DFT results

With HISS, we obtain for RuCo₂Ni₂RhAl₆ in Pmm2 a net magnetization of 0.18 μB/atom. Calculations on AgMnTaS4 in Imma with r2SCAN yield a net magnetization of 0.00 μB/atom. With r2SCAN + SOC, we obtain for Mn₂VAl in P4/mmm a V orbital moment for magnetization along the c axis of -0.021 Bohr magnetons and an orbital magnetic moment of vanadium with spins along the a axis of -0.021 Bohr magnetons. Calculations on Mo₃O₇F₂ in C2 with r2SCAN yield a lowest of the three principal plasma energies of 3.53 eV, a second-largest principal plasma energy ħω_p as a fraction of the largest of 0.91, a solar absorptance of a flat surface of 52 %, a visible light transmittance of a film 200 nm thick of 18 %, a plasmonic quality factor −ε_1/ε_2 at 555 nm of 0.00 and an optical reflectance for 555 nm light of 4 %. Calculations on CsRbSn2Bi2 in P3m1 with r2SCAN+rVV10 yield an energy above the convex hull of 6 meV atom⁻¹, an atomization energy per atom of 2.64 eV/atom, a mass density of 5.84 g/cc and a spin-orbit-corrected formation energy per atom of -0.356 eV/atom. Calculations on W (110) (Im-3m)/YAlO₃ (001) (Pnma) with r2SCAN+rVV10 (remark: this method failed a lab check: work of separation) yield a work of separation of 2.11 J m⁻². With r2SCAN+rVV10, we obtain for Fm-3m Au(111) on Fm-3m K2SiF6(111) (remark: this method failed a lab check: work of separation) a work of separation of 0.323 J m⁻². With r2SCAN, we obtain for YbB₂O₄ in Pbcn an electric field gradient V_zz at B of 2.46 ×10²¹ V/m², an EFG asymmetry (B) of 0.54, a size of the B NMR quadrupolar coupling C_Q of 2.41 MHz and a highest B NQR frequency of 1.27 MHz. With r2SCAN+rVV10, we obtain for tetragonal FeSe a Bader partial charge averaged over Fe sites of 0.76 e and a Bader partial charge averaged over Se sites of -0.76 e. With SCAN+rVV10, we obtain for RbKNaAs in F-43m an effective mass of electrons of 0.14 m₀. Calculations on Cu₂InAlSeS₃ in P1 with r2SCAN (remark: signs depend on the cell's orientation) yield a piezoelectric strain coefficient d11 of 0.0 pC/N, a piezoelectric strain coefficient d12 of 0.3 pC/N, a piezoelectric strain coefficient d13 of -0.5 pC/N, a piezoelectric strain coefficient d14 of 4.1 pC/N, a piezoelectric strain coefficient d15 of -0.4 pC/N and a piezoelectric strain coefficient d16 of -1.0 pC/N. Calculations on C₇H₆FNO in P2₁/c with r2SCAN+rVV10 yield an energy above the convex hull of 235 meV atom⁻¹, an atomization energy per atom of 5.11 eV/atom and a mass density of 1.50 g/cc.